First-principles data

With r²SCAN, we obtain for Ca2MgSe3 in Immm a unit cell volume of 291.5 Å³, a number of formula units Z of 2 and a volume per atom of 24.29 Å³.

With GGA-PBEsol, we obtain for TiPt3In2 in #123 a unit cell volume of 101.1 Å³ and a number of atoms in the cell of 6.

With r²SCAN, we obtain for Ba3Zn2Pb2Ge2 in Cm a unit cell volume (Z = 2) of 560.9 Å³ and a volume per atom of 31.16 Å³.

Calculations on Y5Ru4Ni in #123 with GGA-PBEsol yield a unit cell volume of 188.1 Å³ and a number of formula units Z of 1.

Calculations on Na3YBr6 in R3 with GGA-PBE yield a unit cell volume (hexagonal axes, Z = 3) of 964.2 Å³.

Calculations on TiAl in P-3m1 with GGA-PBE yield a unit cell volume of 67.92 Å³ and a number of atoms in the cell of 4.

With vdW-DF-cx, we obtain for Ag4Cl3Br in Pm-3m a unit cell volume (8 atoms) of 169.0 Å³.

With HSE, we obtain for H8Mn3P2O12 in #14 (remark: not the ground state) a unit cell volume of 472.8 Å³ and a number of atoms in the cell of 50.

With PET-MAD-S 1.6 (machine-learned potential), we obtain for Cs2HfF6 (caesium hexafluorohafnate) in #164 a unit cell volume (9 atoms) of 174.1 Å³.

Calculations on CaMg2GaN3 in #194 with r²SCAN yield a unit cell volume of 175.8 Å³, a number of formula units Z of 2 and a volume per atom of 12.56 Å³.

Calculations on VWFe in #107 with r²SCAN yield a unit cell volume (6 atoms) of 81.48 Å³.

With r²SCAN, we obtain for LaTcGe in #129 a unit cell volume (Z = 2) of 136.2 Å³.

With r²SCAN, we obtain for Ba2MgH6 in #164 a unit cell volume of 126.9 Å³ and a number of atoms in the cell of 9.

Calculations on InMnNb2O8 in #15 with PBE+U yield a unit cell volume (48 atoms) of 577.9 Å³.

Calculations on GaAl7N8 in #156 with r²SCAN yield a unit cell volume (16 atoms) of 168.4 Å³ and a volume per atom of 10.53 Å³.

With r²SCAN, we obtain for RaAg6F12 in #166 a unit cell volume (hexagonal axes, 57 atoms) of 845.9 Å³.

Calculations on Pt(NH3)4Cl2·4NH3 in #14 with r²SCAN+rVV10 yield a unit cell volume (70 atoms) of 643.3 Å³ and a volume per atom of 9.190 Å³.

Calculations on Sr2HfSnO6 in #123 with PET-OMAD-S (machine-learned potential) yield a unit cell volume of 135.6 Å³ and a number of atoms in the cell of 10.

Calculations on V4CuTe8 in #216 with PET-OMat-S (machine-learned potential) yield a unit cell volume (Z = 4) of 1315 Å³.

Calculations on PbCaTi2O6 in #160 with GGA-PBEsol yield a unit cell volume (hexagonal axes, 30 atoms) of 357.4 Å³ and a volume per atom of 11.91 Å³.

With HSE, we obtain for Ni3AgN in Pm-3m a unit cell volume of 56.59 Å³ and a number of atoms in the cell of 5.

With r²SCAN-L, we obtain for BiSb (bismuth antimonide) in #160 a unit cell volume (hexagonal axes, 6 atoms) of 209.1 Å³ and a volume per atom of 34.84 Å³.

Calculations on Ti2Ag in I4/mmm with revPBE yield a unit cell volume of 106.6 Å³, a number of atoms in the cell of 6 and a volume per atom of 17.77 Å³.

With GGA-PBEsol, we obtain for Ca3Mg in Cmcm a unit cell volume of 580.4 Å³, a number of atoms in the cell of 16 and a volume per atom of 36.27 Å³.